{"formula": "TiTc (110) on InAs (110), fit 3", "xc": "r²SCAN+rVV10", "minimum atom–atom distance between film and substrate [Å]": 2.41, "interface dipole Δ [eV]": 0.422}
{"formula": "C2/m CoGe(100) on C2/m BaBiO3(111)", "xc": "r²SCAN+rVV10", "minimum atom–atom distance between film and substrate [Å]": 1.81, "interface dipole Δ [eV]": 0.24}
{"formula": "ZrSi2 (001) on Ca2Ge (001)", "xc": "r²SCAN+rVV10", "minimum atom–atom distance between film and substrate [Å]": 2.60, "interface dipole Δ [eV]": 1.82}
{"formula": "TaN (10-10) [P-6m2] on In2O3 (110)", "xc": "r²SCAN+rVV10", "minimum atom–atom distance between film and substrate [Å]": 1.85, "interface dipole Δ [eV]": 1.47}
{"formula": "BaPd (010) on NaF (100)", "xc": "r²SCAN+rVV10", "minimum atom–atom distance between film and substrate [Å]": 2.85, "interface dipole Δ [eV]": 1.15}
{"formula": "WSi2 (001) on OsSi (100)", "xc": "r²SCAN+rVV10", "minimum atom–atom distance between film and substrate [Å]": 2.28, "interface dipole Δ [eV]": -0.29}
{"formula": "ZnGeP2 (100) on AlP (100), fit 2", "xc": "r²SCAN+rVV10", "d_min across the interface [Å]": 2.31}
{"formula": "Pb (111) on CaCl2 (010), fit 3", "xc": "r²SCAN+rVV10", "minimum atom–atom distance between film and substrate [Å]": 3.43, "interface dipole Δ [eV]": -0.705}